DFT results

| crystal | symmetry | case | method | result |
|---|---|---|---|---|
| C3H7Br2NO2Pb | P2_1/c, monoclinic | - | r2SCAN+rVV10 | conduction-band effective mass 0.39 m0 |
| BaNaO9P3 | P2_12_12_1, orthorhombic | H_{i} | HSE06 | transition level (-1/+1) above Ev 4.11 eV; transition level (-1/+1) below Ec 3.34 eV |
| Ce3In2Pt3Sn | Amm2, orthorhombic | - | r2SCAN | shortest Pt–Sn bond length 2.78 angstrom; shortest Pt–In bond length 2.82 angstrom; shortest Ce–Pt bond length 3.08 angstrom |
| Pd4SbSn | C2/m, monoclinic | - | r2SCAN | shortest Pd–Sb bond length 2.66 angstrom; shortest Pd–Sn bond length 2.71 angstrom |